DFT results

| Crystal | Theory | Remark | Result |
|---|---|---|---|
| rhombohedral NdAlO3(10-14)/cubic Si(110) | r2SCAN+rVV10 | - | ideal work of separation 1.92 J m⁻²; shortest interfacial contact distance 1.75 Å; dipole-induced potential shift at the interface -1.69 eV |
| cubic CoSi(110)/monoclinic Lu2WO6(001) | r2SCAN+rVV10 | this method failed a lab check: work of separation | ideal work of separation 1.65 J m⁻² |
| cubic PrMg(100)/tetragonal HfO2(001) | r2SCAN+rVV10 | this method failed a lab check: work of separation | ideal work of separation 1.56 J m⁻² |
| hexagonal Co(0001)/hexagonal NbGe2(0001) | r2SCAN+rVV10 | - | ideal work of separation 4.00 J m⁻²; shortest interfacial contact distance 2.43 Å; contact potential difference 0.75 eV |